Simulation summary

SevenNet-0 (machine-learned potential) run on orthorhombic Mo2CoP (Amm2, #38) (remark: doubtful: it relaxed to a cell whose proportions differ from the given one's by over 8%) finished: volume of the conventional unit cell = 107.5 Å³, number of formula units Z = 2, volume per atom = 13.44 Å³
PBEsol run on rhombohedral GaIn3AlN5 (R3m, #160) finished: volume of the conventional unit cell (hexagonal axes) = 408.6 Å³, number of formula units Z = 3, volume per atom = 13.62 Å³